FeWV4 [P4/mmm] was studied in r²SCAN, where its E_hull equals 5 meV per atom, its cohesive energy equals 5.30 eV atom⁻¹, its N(EF) equals 0.69 per eV per atom, its band value of the electronic specific heat coefficient equals 9.84 mJ/(mol K²), its density equals 9.14 g/cm^3 and its heat of formation with spin-orbit effects included equals -0.076 eV atom⁻¹.